Computed values

## Nb3V3C2N4 [P3m1]
r²SCAN results
density: 7.140 g/cm³
mean distance to the nearest neighbour: 2.102 Å
lattice constant a: 3.047 Å
lattice constant c: 14.80 Å
mean distance from the Nb site to its 6 nearest neighbours: 2.196 Å

## TiW [Cmmm]
r²SCAN results
density: 12.02 g/cm³
energy above competing phases: 68 meV/atom
cohesive energy: 6.31 eV/atom

## amorphous Ge19Si9Ga6Se46.9Te19.1
a learned potential results
density: 4.307 g/cm³
number density: 31.656 atoms/nm³
mean coordination: 2.727

## NbPt6Ga [P4/mmm]
r²SCAN results
density: 18.04 g/cm³
energy above competing phases: 4 meV/atom
cohesive energy: 6.03 eV/atom
states at Fermi level: 0.22 per eV per atom